compound & space group & case & method & remark & result \\
\hline
RhVSe₄ & Cm & - & r2SCAN+rVV10 & - & ΔH_f -0.7 eV atom⁻¹ \\
LaPtCuGa5 & Imm2 & - & r²SCAN & - & volume per atom 18 Å³/atom \\
AgRuSbO₆ & C2/c & - & r²SCAN & - & plasma energy ħω_p 0.31 eV; RMS Fermi velocity 1.54 ×10⁵ m/s; ρ·λ 903 ×10⁻¹⁶ Ω m²; minimum plasma frequency 0.19 eV; largest principal plasma frequency 0.41 eV; ρλ along the most favorable axis 594 ×10⁻¹⁶ Ω m² \\
SrLaAuSe₂S & Cmcm & - & r2SCAN+rVV10 shifted to the HSE06 gap & - & theoretical absorption onset relative to the band gap 0.10 eV; lowest photon energy with direct absorption coefficient α_dir ≥ 10 μm⁻¹ 2.98 eV; coefficient of direct absorption for 589 nm light 0.28 per μm; theoretical maximum power conversion efficiency of a 0.5 μm thick solar cell from direct absorption 18.0 % \\
C6H6O8N4 & P21/c & - & HSE06 & - & theoretical minimum direct band gap 5.99 eV \\
MgZn3O4 & Pmn21 & Cr on Mg's site & r2SCAN with HSE06 band edges & further charges may be stable & no. of unpaired electrons for defect charge +2 2; no. of unpaired electrons for defect charge +1 3 \\
Ge₂SiN₄ & I4̄2d & uniaxially strained by +2% along [001], zero transverse strain & r²SCAN & - & optical absorption threshold at 10 per micron 4.712 eV; reflectance at 589 nm 15.40 %; 589 nm refractive index 2.292; optical extinction coefficient at a wavelength of 589 nm 0.000; 193 nm refractive index 2.701; optical extinction coefficient at a wavelength of 193 nm 0.765 \\
YAu₄CuGa₂ & P4/mmm & - & PET-OMAD-S (machine-learned potential) & - & frequency of the lowest Γ-point optical mode (negative values denote imaginary frequencies) -35.78 1/cm \\